When Pt2FeZr5 (Pbam) is calculated with PET-OMat-S (machine-learned potential), the cell volume is 317.0 Å³ and the number of formula units Z is 2.
We ran DFT (r2SCAN) on K3Au2O4 (Cmcm) and found that its cell volume is 682.6 Å³, its number of formula units Z is 4 and its volume per atom is 18.96 Å³.
We ran PBE+U on Fe17Gd2C3 (R-3m) and found that its cell volume (hexagonal axes, Z = 3) is 809.8 Å³.
When NdBC (I4mm) is calculated with PET-OMat-S (machine-learned potential), the cell volume is 104.0 Å³, the number of formula units Z is 2 and the volume per atom is 17.34 Å³.
When Nb3ZrC4 (Pm-3m) is calculated with DFT (r2SCAN), the cell volume (8 atoms) is 93.20 Å³.
We ran DFT-PBEsol on Ga5InSb6 (P-4m2) and found that its cell volume (12 atoms) is 354.4 Å³ and its volume per atom is 29.53 Å³.
We ran r2SCAN+D3(BJ) on C8H8BrNO2 (P2_1) and found that its cell volume is 411.1 Å³ and its number of atoms in the cell is 40.
We ran vdW-DF3-opt2 on C15 Cr2Nb and found that its cell volume is 328.3 Å³ and its number of formula units Z is 8.
We ran r2SCAN+rVV10 on Y2Ge2O7 (P2_1/c) and found that its cell volume is 603.7 Å³ and its number of formula units Z is 4.
We ran DFT (LDA) on CuScSe2 (P-3m1) and found that its cell volume is 73.13 Å³ and its number of atoms in the cell is 4.
When InAlGa2N2As2 (P3m1) is calculated with DFT-PBE, the cell volume (8 atoms) is 147.1 Å³.
When Zn5CdSe4Te2 (P31m) is calculated with DFT-PBEsol, the cell volume is 301.3 Å³ and the number of formula units Z is 1.
We ran DFT (r2SCAN) on In12Ni3Co (Amm2) and found that its cell volume (32 atoms) is 671.2 Å³.
When Zn3CuMg2 (P6_3/mmc) is calculated with DFT (r2SCAN), the cell volume is 184.9 Å³, the number of formula units Z is 2 and the volume per atom is 15.41 Å³.
When corundum-type V2O3 (R-3c) is calculated with HSE03, the cell volume (hexagonal axes) is 303.5 Å³ and the number of formula units Z is 6.
When Zn2Hg3CdS6 (P3m1) is calculated with PET-MAD-S 1.6 (machine-learned potential), the cell volume (Z = 1) is 284.3 Å³.
When TlGeGaF6 (P3) is calculated with DFT (r2SCAN), the cell volume is 150.6 Å³ and the number of atoms in the cell is 9.
When hexagonal Y2O2S (P-3m1) is calculated with rev-vdW-DF2, the cell volume (Z = 1) is 81.65 Å³.
We ran RPBE on Heusler Ni2MnSb and found that its cell volume (Z = 4) is 234.1 Å³.
We ran DFT (r2SCAN) on SnGe (P63mc) and found that its cell volume is 114.5 Å³ and its number of formula units Z is 2.
When ScSbTe3 (P2/m) is calculated with PBE+D3(BJ), the cell volume is 302.4 Å³, the number of formula units Z is 2 and the volume per atom is 30.24 Å³.
When Fe5Ge2B (I4/mcm) is calculated with DFT (r2SCAN), the cell volume is 363.2 Å³ and the number of formula units Z is 4.
When Ag3SO4F (P-43m) is calculated with HISS, the cell volume (Z = 1) is 126.7 Å³.
When Mg9CuO10 (C2/m) is calculated with r2SCAN+U, the cell volume (40 atoms) is 372.4 Å³.